crystal  space group  case  theory  remark  result
CdF2·2H2O  C2221  (111) surface  r2SCAN+rVV10  -  surface energy γ 0.44 J m⁻²
monoclinic BiSb3STe5  Pm  +2.4% strain applied along the [001] axis  r2SCAN+D3(BJ)  -  computed band gap 0.49 eV
orthorhombic Ta2SnCoO8  Immm  -  r2SCAN+U  -  D_calc 7.93 g/cm^3; energy relative to competing phases 31 meV atom⁻¹
triclinic Cr2Mn6Ca7SrO23  P1  -  r2SCAN+U  -  density of states effective mass for electrons 2.1 m0; effective conduction band density of states (300 K) 7.5e+19 cm⁻³; energy offset of the next same-spin conduction band 0.04 eV; separation between the spin-up and spin-down conduction band minima 0.09 eV; effective mass of holes 10 m0; valence-band density-of-states effective mass 8.6 m0
silicon aluminum oxide glass (Si0.68Al0.32O1.84)  -  -  r2SCAN+rVV10  a learned potential made the glass  average Born effective charge of Al 2.62 e; average Born effective charge of O -1.63 e; average Born effective charge of Si 3.17 e
R-3m SrSn2As2(0001) on Cmcm Y3Ge4(001)  -  -  r2SCAN+rVV10  -  work of separation 0.79 J m⁻²; shortest interatomic distance across the interface 2.87 Å; contact potential difference V_CPD 0.68 eV
orthorhombic NiSmSi2  Cmcm  -  DFT-r2SCAN  -  phonon energy ħω below which 50% of the resistivity ρ(77 K) arises 15 meV
rhombohedral RhInBa3O6  R-3c  free holes  HSE06 with spin–orbit coupling  -  highest power factor normalised by the relaxation time at room temperature 15 ×10¹⁰ W/(m K² s); highest power factor normalised by the relaxation time at 600 K 19 ×10¹⁰ W/(m K² s); highest power factor normalised by the relaxation time at 900 K 19 ×10¹⁰ W/(m K² s)
cubic BiAgMg  F-43m  -  r2SCAN+rVV10  -  K_0 61 GPa
orthorhombic Sn2Pd5Y  Immm  -  DFT-r2SCAN  -  mean Bader charge on yttrium atoms 1.78 e; mean Bader charge on palladium atoms -0.62 e; mean Bader charge on tin atoms 0.66 e
monoclinic C16H13ClOS  Cc  -  r2SCAN+rVV10  -  ΔH_f -0.06 eV/atom
tetragonal CdNi5P  P4/mmm  -  SevenNet-l3i5 (machine-learned potential)  -  V/N 12.5 Å^3/atom
orthorhombic Cu2CaO3  Cmmm  -  r2SCAN+U  -  Ca-site V_zz -0.92 ×10²¹ V/m²; η of the EFG at Ca 0.70; magnitude of the Ca quadrupole coupling constant 0.904 MHz; frequency of the uppermost Ca NQR line 0.184 MHz; Cu-site V_zz -4.37 ×10²¹ V/m²; η of the EFG at Cu 0.41
orthorhombic Bi2Ti5As2  Cmce  -  DFT-r2SCAN  -  average QTAIM atomic volume of Ti 11.9 Å³; average QTAIM atomic volume of Bi 33.4 Å³; average QTAIM atomic volume of As 22.7 Å³
KCuRuF6  C2  -  DFT-r2SCAN  -  formation energy relative to the convex hull 52 meV atom⁻¹; atomization energy per atom 3.95 eV/atom; D_calc 3.69 g/cm^3
tetragonal InCoLa2  P4/mmm  -  DFT-r2SCAN  -  ΔH_f -0.29 eV/atom
Zn0.8125Mg0.1875Se0.1875Te0.8125/GaSb on GaSb(110)  -  -  HSE06 with spin–orbit coupling  this method failed a lab check: barrier for electrons  conduction band offset ΔE_c (positive if lower in Zn0.8125Mg0.1875Se0.1875Te0.8125) -0.288 eV
zinc-blende GaAs  F-43m  As 3d core level, reference: arsenic, in space group 166  DFT-r2SCAN  -  electron binding energy with the valence band edge E_v taken as zero 40.46 eV; core-level ΔE_b -1.24 eV; initial-state core-level shift -1.52 eV; final-state relaxation component of ΔBE 0.28 eV
tetragonal AgIrSr2C  P4/mmm  -  DFT-r2SCAN  -  C-site V_zz -5.81 ×10²¹ V/m²; η of the EFG at C 0.00
C16H14Cl3N3O  P-1  -  r2SCAN+rVV10  -  formation energy relative to the convex hull 288 meV atom⁻¹; atomization energy per atom 4.93 eV/atom; D_calc 1.59 g/cm^3
triclinic ordered CuZn0.5Cd0.5GaS3  P1  ε_biax = +2.4% in the (001) plane  DFT-HSE06  -  m_e* 0.18 m0
tetragonal ordered Mg0.5Cd0.5SnP2  I-4  -  r2SCAN's bands fitted to HSE06's (with spin-orbit coupling)  -  E_g of the adopted band structure in HSE06 with spin-orbit interaction 1.71 eV
boron aluminum phosphorus silicon oxide glass (B0.34Al0.25P0.25Si0.16O1.83)  -  -  r2SCAN with HSE06's shift  a learned potential made the glass  computed E_g (Tauc) 7.524 eV; n(633 nm) 1.482
monoclinic C14H8S4  P2/c  -  r2SCAN+rVV10  -  formation energy relative to the convex hull 211 meV atom⁻¹; atomization energy per atom 5.23 eV/atom; D_calc 1.62 g/cm^3
monoclinic Al2Ga3BAs6  C2  -  DFT-HSE06  -  computed widest gap in the density of states around E_F 1.812 eV; computed E_LUMO − E_HOMO 1.812 eV
monoclinic MoOF4  P21/c  -  r2SCAN+rVV10  -  bulk-to-shear modulus ratio 1.78; longitudinal speed of sound 2.85 km s⁻¹; v_t 1.62 km s⁻¹; Debye velocity 1.80 km s⁻¹; Debye temperature 222 K; glass limit of κ_lat 0.58 W/m·K
triclinic Au2Ag13  P-1  -  DFT-r2SCAN  -  plasma energy 7.47 eV; r.m.s. Fermi speed 12.0 ×10⁵ m/s; ρ_0λ product 11.1 ×10⁻¹⁶ Ω m²; minimum plasma energy ħω_p 7.07 eV; ħω_p (max) 7.77 eV; ρ × λ (best axis) 10.3 ×10⁻¹⁶ Ω m²
trigonal V8Nb3Ti  P3m1  -  DFT-r2SCAN  -  g(E_F) 1.22 per eV per atom
Ta2Ni (110)/WSi2 (101) stack  -  -  r2SCAN+rVV10  -  work of separation 4.94 J m⁻²; shortest interatomic distance across the interface 2.46 Å; contact potential difference V_CPD -1.15 eV
LaYW2C3  Cm  -  DFT-r2SCAN  -  unscreened free-carrier plasma energy ħω_p 2.92 eV; minimum unscreened plasma energy over polarizations 2.23 eV; energy of the lowest-lying plasmon 16.29 eV; LSPR quality factor −ε′/ε″ (λ = 633 nm) 0.10; solar energy absorption of an opaque layer 49 %; VLT (10 nm film) 38 %
C6H8MnN10O2  Aea2  -  r2SCAN+rVV10 shifted to the HSE06 gap  -  n_∞ 1.71; optical dielectric constant 2.94; refractive index n (λ = 589 nm) 1.74; long-wavelength birefringence 0.147; birefringence at 589 nm 0.153; Abbe no. 41
trigonal Sn2NbTi3  P-3m1  -  DFT-r2SCAN  -  shortest Ti–Sn distance 2.75 Å; shortest Ti–Nb distance 2.86 Å